First-principles data

[r2SCAN] FLiN₈Si₄Sr₄ (P4nc), at 300 K: κph = 5.6 W/(m·K), phonon thermal conductivity of the isotopically pure crystal = 5.6 W/(m·K), lattice thermal conductivity including grain-boundary scattering (100 nm grains) = 3.5 W/(m·K), lattice thermal diffusivity = 2.6 mm²/s, ρc_v = 2.18 MJ/(m³ K), heat-capacity-weighted mean anharmonic linewidth relative to frequency (%) = 2.1
[r2SCAN] BeCeLaN₃ (P2₁/m): energy above hull (E_hull) = 20 meV atom⁻¹, E_coh = 5.79 eV per atom, mass per unit volume = 6.28 g/cm³
[r²SCAN+rVV10 and r²SCAN] AgBaLaSe₃ (Cmcm): wavenumber ν̃ of the most intense IR line = 124 cm^-1, IR intensity of the most intense mode = 400 km/mol, infrared intensity sum = 1201 km/mol, highest LO frequency of the IR-active modes = 198 cm^-1
[r²SCAN+rVV10] Ba₃Sb₂ (P3̄m1): energy above hull (E_hull) = 23 meV atom⁻¹, E_coh = 3.73 eV per atom, mass per unit volume = 4.95 g/cm³, SOC-corrected formation energy = -1.279 eV per atom [experiment: Ba3Sb2 (phase not stated): formation enthalpy = -733 kJ/mol, or -1.52 eV/atom]
[PBEsol] AlGaInP₃ (C222₁): lowest q = 0 optical phonon frequency ν_opt (minus sign if imaginary) = 70.65 cm^-1, average high-frequency dielectric constant = 9.983, lattice thermal conductivity at 300 K, averaged over x, y and z = 26.57 W/(m·K), isotopically pure lattice thermal conductivity κ_pure at 300 K, averaged over x, y and z = 26.80 W/(m·K), long-wavelength refractive index n∞ averaged over polarisation directions = 3.160
[SG4] Mo2AsP (Pmn21): mean atomic volume = 14.9 Å3/atom
[PET-OMat-S (machine-learned potential)] AsGa₄NP₂ (Pmm2), on the lattice of Ga4NP2Sb: lowest q = 0 optical phonon frequency ν_opt (minus sign if imaginary) = 72.58 cm^-1
[r2SCAN] AsC₂SnTi₄ (P6̄m2): centroid of the occupied C 2p PDOS (EF = 0) = -3.50 eV, n(As 4s) per atom summed over filled states = 1.6, centroid of the occupied As 4s PDOS (EF = 0) = -11.27 eV, n(As 4p) per atom summed over filled states = 3.7, centroid of the occupied As 4p PDOS (EF = 0) = -3.40 eV
[CHGNet 0.3.0 (machine-learned potential)] Br₅Cs₂MoO (I4mm), +3% biaxial strain in the (001) plane (remark: without LO-TO splitting): highest optical phonon frequency at Γ = 809 cm^-1
[r²SCAN+rVV10] a-Ta₀.₆₈Zr₀.₃₂O₂.₃₄ (remark: a learned potential made the glass): mass density ρm = 7.214 g/cm³, elastic modulus = 115.455 GPa, average cation coordination number = 6.079, bond length (mean) = 2.032 Å, formation energy = -3.216 eV per atom
[r2SCAN] Mg2Pd5As2 (P4/mmm): compression modulus = 112 GPa
[HISS] zircon O₄ScV, at 4 GPa: lowest q = 0 optical phonon frequency ν_opt (minus sign if imaginary) = 102.8 cm^-1
[r2SCAN] CrV₂W (Fm3̄m): average Bader volume per V atom = 10.7 Å³, average Bader volume per W atom = 20.3 Å³, average Bader volume per Cr atom = 12.8 Å³
[r2SCAN] Al₁₀O₁₉Si₂ (Pm): average Al Bader charge = 2.58 e, average Si Bader charge = 3.32 e, average O Bader charge = -1.71 e
[r2SCAN] K2RuCl4F2 (C2/m): site-averaged Ru spin moment (incl. induced contributions) = 2 Bohr magnetons
[PBEsol] RhZnZr₂ (Fm3̄m): lowest q = 0 optical phonon frequency ν_opt (minus sign if imaginary) = 75.77 cm^-1